r2SCAN+rVV10 gives C₆H₄AgN₅ [P1̄, No. 2] an effective mass of electrons of 6.00 m_0.